Calculated properties

With r²SCAN, we obtain for ZnCuLaGe2 in I-4m2 an unscreened free-carrier plasma energy ħω_p of 3.70 eV, an energy of the lowest plasmon mode of 14.54 eV, a solar absorptance αs (opaque) of 45 %, a visible light transmittance of a 10 nm film of 21 %, a bandwidth of hyperbolic dispersion of 0.00 eV and a mean ε2 over 800–2500 nm (interband only, no Drude term) of 27.